With r2SCAN, we obtain for Ca2Au2Al3 in C2/m an elastic modulus c11 of 92.6 GPa, an elastic modulus c12 of 52.0 GPa, an elastic modulus c13 of 31.2 GPa, an elastic modulus c22 of 145 GPa, an elastic modulus c23 of 65.2 GPa and an elastic modulus c33 of 123 GPa.
With r²SCAN+U, we obtain for Cs2Fe(SO4)2·6H2O in P21/c a cesium 5p occupation number per atom of 6.0, a DOS-weighted average of E − E_VBM over occupied Cs 5p states of -7.63 eV, an iron 3d occupation number per atom of 6.2, a DOS-weighted average of E − E_VBM over occupied Fe 3d states of -3.11 eV, a hydrogen 1s occupation number per atom of 0.4 and a DOS-weighted average of E − E_VBM over occupied H 1s states of -8.83 eV.
With r2SCAN, we obtain for Ba2PtO3 in Immm a B0 of 101 GPa.
Calculations on (H3O)4(SO4)2·9H2O in Cm with r²SCAN+rVV10 shifted to the HSE06 gap yield a long-wavelength refractive index of 1.47, a clamped-ion dielectric permittivity ε(∞) of 2.16, a real refractive index (589 nm) of 1.48, an optical anisotropy Δn in the long-wavelength limit of 0.008, an optical anisotropy Δn (589 nm) of 0.008 and a νd of 90.